Calculated properties

Formula, Symmetry, Functional, Remark, Net magnetic moment [μB per formula unit]
InSmS3, Pmc2_1, HSE06+D3, 4f moments left out, 0.00